Calculated properties

MnFeB₂ (manganese iron boride) (P2₁/m, monoclinic) by PBE → total magnetic moment 3.19 μB per formula unit
NbFeSi (niobium iron silicide) (Pnma, orthorhombic) by r²SCAN+rVV10 → total magnetic moment 0.00 μB per formula unit
BiSn4Te3 (I4/mmm) by r²SCAN+rVV10 → total magnetic moment 0.00 μB per formula unit
Gd₂O₅Si (P2₁/c, monoclinic) by r2SCAN (remark: the magnetic order is undecided) → total magnetic moment 0.00 μB per formula unit
Ni-Pt compound Ni₅Pt₄ (I4/mmm, tetragonal) by r2SCAN → total magnetic moment 5.86 μB per formula unit
Pd-Fe compound PdFe (P3̄m1, trigonal) by PBE → total magnetic moment 3.14 μB per formula unit
Gd₂OsO₇ (gadolinium osmium oxide) (Cmcm, orthorhombic) by r2SCAN → total magnetic moment 0.00 μB per formula unit
BaCe₂EuO₆ (barium cerium europium oxide) (Pmc2₁, orthorhombic) by r2SCAN (remark: the magnetic order is undecided) → total magnetic moment 7.0 μB per formula unit
VSnSe₄ (vanadium tin selenide) (P3̄m1, trigonal) by HSEsol (remark: another spin order may be lower) → total magnetic moment 1.00 μB per formula unit
Al5Nb3O12 (P-3c1) by r2SCAN → total magnetic moment 0.00 μB per formula unit
NiInZrSe₃ (nickel indium zirconium selenide) (Cmcm, orthorhombic) by r2SCAN → total magnetic moment 0.00 μB per formula unit
NaV₂O₅ (sodium vanadium oxide) (Cmcm, orthorhombic) by PBEsol (remark: other calculations of this phase find no net moment) → total magnetic moment 1.00 μB per formula unit
AgCuS (Pnma) by PBE → total magnetic moment 0.00 μB per formula unit
Re-Co-Zn compound Re₂Co₃Zn (P3̄m1, trigonal) by r2SCAN (remark: another spin order may be lower) → total magnetic moment 5.97 μB per formula unit
Zr-Cu-Al compound ZrCuAl (Imma, orthorhombic) by PBEsol+SOC (remark: doubtful: a missing or small moment may come from starting with too little spin, or none) → total magnetic moment 0.00 μB per formula unit
CoNi7 (Fm-3m) by LDA → total magnetic moment 5.88 μB per formula unit
Y₃Mn₃Ga₂Ge (yttrium manganese gallium germanide) (P6̄2m, hexagonal) by r2SCAN → total magnetic moment 0.00 μB per formula unit
Mn2S3 (R-3c) by HSE06 → total magnetic moment 0.00 μB per formula unit
Cr3Ga (Pm-3n) by r2SCAN → total magnetic moment 0.00 μB per formula unit
Ca₃O₆Se (R3̄, rhombohedral) by r2SCAN → total magnetic moment 0.00 μB per formula unit
Ce-Y-Ag-In compound CeYAg₄In₂ (P4/mmm, tetragonal) by MVS (remark: another spin order may be lower) → total magnetic moment 1.09 μB per formula unit
Co-Ni compound Co₅Ni₃ (Cmmm, orthorhombic) by SCAN+rVV10 (remark: doubtful: the run may have ended in a false, metastable or unconverged electronic or spin state) → total magnetic moment 11.22 μB per formula unit
Sr2ZrMnO6 (Fm-3m) by PBEsol+U (remark: not the ground state) → total magnetic moment 3.0 μB per formula unit
Tl₂InTiCl₆ (thallium indium titanium chloride) (R3̄, rhombohedral) by LDA (remark: another spin order may be lower) → total magnetic moment 1.0 μB per formula unit